Calculated properties

ZrMnAu4 (space group P4/mmm) by r2SCAN => Fermi-level DOS including spin-orbit effects 0.44 per eV per atom
a-As0.4Se0.6 by r2SCAN+rVV10 (remark: a learned potential made the glass) => ρ 4.395 g cm⁻³, Young's modulus 15.137 GPa, average coordination number Z 2.400, average bond length d_avg 2.427 angstrom, E_form -0.033 eV atom⁻¹
cubic CdSe(110) covered by cubic Y2O3(110) by r2SCAN+rVV10 => ideal work of separation 0.65 J/m^2, shortest interatomic distance across the interface 2.20 angstrom, interfacial dipole energy -1.47 eV
Tl2PuTeSe4 (space group P2/m) by r2SCAN+rVV10 => cell volume per atom 31.0 Å^3/atom